La3BC2Br2 [Pnma] was studied in r²SCAN, where its intensity reflection coefficient at 450 nm equals 20 %, its intensity reflection coefficient at 550 nm equals 21 %, its intensity reflection coefficient at 633 nm equals 19 % and its intensity reflection coefficient at 650 nm equals 22 %.
Within r²SCAN, Y₃AuC₂ [P6₃/mmc] is found to have an average QTAIM charge of Y of 1.79 e, an average QTAIM charge of Au of -0.95 e and an average QTAIM charge of C of -2.20 e.
Holes in AgVTeO₆ [P3̄1c] was studied in r2SCAN + spin-orbit coupling (remark: The undoped crystal's own electrons and holes change the coefficient by 10 μV/K or more up to 10¹⁹ per cm³ at 300 K, up to 10²⁰ at 600 K and up to 10²¹ at 900 K, and the second set's often at heavier doping and lower temperature too. Those values, of which some even have their sign reversed, hang on the gap, and on giving electrons and holes the same relaxation time. r2SCAN usually makes a gap too narrow. HSE06 gives these bands a gap of 1.08 eV), where its Seebeck coefficient α for a doping density of 1e+18/cm³ at 900 K equals -56 μV/K, its Seebeck coefficient α for a doping density of 1e+19/cm³ at 900 K equals -53 μV/K, its Seebeck coefficient α for a doping density of 1e+20/cm³ at 900 K equals -17 μV/K and its Seebeck coefficient α for a doping density of 1e+21/cm³ at 900 K equals 143 μV/K.
Within r²SCAN, Ru7B3 [P63mc] is found to have an intraband plasma frequency Ωp of 2.7 eV, an rms Fermi velocity √⟨v_F²⟩ of 0.18 ×10⁶ m/s, a logarithmic average phonon frequency ω_log of 19 meV, an α²F(ω)/ω-weighted RMS phonon energy of 25 meV, an electron-phonon coupling constant λ times mean square phonon energy of 590 meV² and a λ-weighted median phonon energy of 18 meV.
YbHf₂H₇ [I4mm] was studied in r²SCAN, where its avg. Im ε_inter for λ from 800 to 2500 nm equals 28.
Within HSE06, the (10-17) surface of YScN2 [R-3m] (ending in half a plane of Sc over N, from the bulk band edges) is found to have a VBM depth below vacuum of 3.25 eV.
Within r2SCAN+rVV10, Nb4Al8C17 [P-3] (no spin) is found to have a volume of 11.4 Å3/atom.
Within optB86b-vdW, MgY3N [Pm-3m] is found to have a lowest optical-branch frequency at the BZ center (negative for an imaginary mode) of 115.5 1/cm.
Within HSE06, Sr₆As₂PN [P2₁/c] is found to have a calculated band gap of 1.47 eV.
A V_Mg center in double perovskite La₂MgPtO₆ was studied in r2SCAN with HSE06 band edges (remark: further charges may be stable), where its ZPL of the conduction-band-to-defect transition (initial charge state -1) equals 3.20 eV, its relaxation energy E_rel (electron capture, initial charge -1) equals 0.67 eV, its mean phonon energy ħω for electron capture at q = -1 equals 65 meV, its Huang–Rhys factor S (lower bound, electron capture, q = -1) equals 10.4, its classical NMP barrier (e⁻ capture, initial charge state -1) equals 2.38 eV and its PL peak position for radiative electron capture by the -1 charge state equals 2.53 eV.
In₄PAsSb₂ [Pmm2] (-0.5% biaxial strain in the (001) plane) was studied in PET-OMat-S+D3(BJ) (machine-learned potential), where its lowest optical-branch frequency at the BZ center (negative for an imaginary mode) equals 31.89 1/cm.
Within r2SCAN+rVV10, C16H11BrO [Pc] is found to have an oxygen electric field gradient (Vzz) of -16.0 ×10²¹ V/m², an EFG asymmetry parameter η at the O site of 0.09, an O quadrupolar coupling magnitude of 9.88 MHz, a position of the highest-frequency peak in the oxygen NQR spectrum of 2.96 MHz, a bromine electric field gradient (Vzz) of 71.9 ×10²¹ V/m² and an EFG asymmetry parameter η at the Br site of 0.10.